Simulation summary

Compound; Space group; Method; Result
La5 Mg1 Sc2; I4mm, No. 107; r2SCAN; ρλ along the worst axis 24.5 ×10⁻¹⁶ Ω m²
Sr2TiNbO6; C2/m; r2SCAN+U; "ρλ along the worst axis 21.2 ×10⁻¹⁶ Ω m²; charge-current spin polarization P_j 34 %"
ZnAl3; R-3m; r2SCAN; ρλ along the worst axis 6.67 ×10⁻¹⁶ Ω m²
La1 Ni1 Zn2; Cmcm, No. 63; r2SCAN; ρλ along the worst axis 27.4 ×10⁻¹⁶ Ω m²
Al1 Ga5 Sc1; P4/mmm, No. 123; r2SCAN; ρλ along the worst axis 11.1 ×10⁻¹⁶ Ω m²
Cr2CoIr9; P4/mmm; r2SCAN; "ρλ along the worst axis 8.94 ×10⁻¹⁶ Ω m²; charge-current spin polarization P_j 34 %"
Ag1 As3 La2 Ni4; P-4m2, No. 115; r2SCAN; ρλ along the worst axis 55.5 ×10⁻¹⁶ Ω m²
Cu2Au7; P-62m; r2SCAN; ρλ along the worst axis 12.6 ×10⁻¹⁶ Ω m²
Au1 Ba2 Rh1; Amm2, No. 38; r2SCAN; ρλ along the worst axis 115 ×10⁻¹⁶ Ω m²
Au2 Ba6 P1; Pnnm, No. 58; r2SCAN; ρλ along the worst axis 67.8 ×10⁻¹⁶ Ω m²
Ag1 Ga4 Mg3; Immm, No. 71; r2SCAN; ρλ along the worst axis 19.8 ×10⁻¹⁶ Ω m²
Sc5 Te1; P4/mmm, No. 123; r2SCAN; "ρλ along the worst axis 51.0 ×10⁻¹⁶ Ω m²; charge-current spin polarization P_j 13 %"
Ag2 Cu1 Ge1 Se4; I-4, No. 82; r2SCAN; ρλ along the worst axis 29.8 ×10⁻¹⁶ Ω m²
Cu4 Ga2 Ti3; C2/m, No. 12; r2SCAN; ρλ along the worst axis 28.5 ×10⁻¹⁶ Ω m²
Co1 Y5; C2/m, No. 12; r2SCAN; ρλ along the worst axis 96.1 ×10⁻¹⁶ Ω m²
Fe2 Sn1 Ti1; P4/mmm, No. 123; r2SCAN; "ρλ along the worst axis 16.1 ×10⁻¹⁶ Ω m²; charge-current spin polarization P_j 50 %"
Bi3 La2 Rh4; Cmce, No. 64; r2SCAN; ρλ along the worst axis 32.0 ×10⁻¹⁶ Ω m²
Bi3 Ca1 Pd4 Sr2; P-4m2, No. 115; r2SCAN+rVV10; ρλ along the worst axis 44.0 ×10⁻¹⁶ Ω m²
Ca8 Cu3 In4 N5; Immm, No. 71; r2SCAN; ρλ along the worst axis 227 ×10⁻¹⁶ Ω m²
eta6-Cu5Sn4; -; r2SCAN; ρλ along the worst axis 15.1 ×10⁻¹⁶ Ω m²
Ba2InSn3; Cm; r2SCAN; ρλ along the worst axis 37.5 ×10⁻¹⁶ Ω m²
Co1 In4 La1; Pmma, No. 51; r2SCAN; ρλ along the worst axis 69.4 ×10⁻¹⁶ Ω m²
Y8Pd2Pt; C2/m; r2SCAN; "ρλ along the worst axis 36.7 ×10⁻¹⁶ Ω m²; charge-current spin polarization P_j 13 %"
B2 Cr1 Nb1; Amm2, No. 38; r2SCAN; ρλ along the worst axis 12.9 ×10⁻¹⁶ Ω m²
Ba1 Ca1 Ni4 Si2; P-6m2, No. 187; r2SCAN; ρλ along the worst axis 238 ×10⁻¹⁶ Ω m²
SrCuAuP; P4/nmm; r2SCAN; ρλ along the worst axis 98.7 ×10⁻¹⁶ Ω m²
Sr2RhCu6Zn; C2/m; r2SCAN; ρλ along the worst axis 38.2 ×10⁻¹⁶ Ω m²
Co1 Ni2 Pt6; P-1, No. 2; r2SCAN; "ρλ along the worst axis 11.3 ×10⁻¹⁶ Ω m²; charge-current spin polarization P_j 25 %"
Cu8 La1 Sc3; P3m1, No. 156; r2SCAN; ρλ along the worst axis 28.1 ×10⁻¹⁶ Ω m²
Fe1 Ge2 In3 Sc3; P-62m, No. 189; r2SCAN; ρλ along the worst axis 45.1 ×10⁻¹⁶ Ω m²
Al3 Mg6 Sr2; P-62m, No. 189; r2SCAN; ρλ along the worst axis 31.0 ×10⁻¹⁶ Ω m²
Co6 Ti5 Zr1; Cmmm, No. 65; r2SCAN; "ρλ along the worst axis 13.3 ×10⁻¹⁶ Ω m²; charge-current spin polarization P_j 40 %"